First-principles data

We ran r2SCAN shifted to the HSE06 gap on AcRhTcO6 (P312) and found that its long-wavelength refractive index is 3.02, its clamped-ion dielectric permittivity ε(∞) is 9.13, its refractive index at 589 nm is 1.92, its long-wavelength Δn is 0.862, its Δn at 589 nm is 0.623 and its photon energy at which the direct absorption coefficient reaches 1 μm⁻¹ is 1.29 eV.
We ran r2SCAN shifted to the HSE06 gap on KLi2Sb3S6 (C2/m) and found that its 589 nm refractive index along an indicatrix axis inclined at 28° to a is 2.99, its refractive index along the b axis at 589 nm is 3.49 and its refractive index n for 589 nm light polarised at 39° to the c axis is 3.64.
When Pt4AlSnGe2 (Cmc2_1) is calculated with r2SCAN, the rigidity modulus is 57 GPa and the Young modulus is 153 GPa.
We ran r2SCAN+rVV10 on C6H6Br2Cl2CuN4 (C2/c) and found that its minimum N–H interatomic distance is 1.02 angstrom, its minimum C–H interatomic distance is 1.08 angstrom, its minimum C–N interatomic distance is 1.32 angstrom, its minimum C–Cl interatomic distance is 1.69 angstrom, its minimum Cu–N interatomic distance is 1.94 angstrom and its minimum Cu–Br interatomic distance is 2.41 angstrom.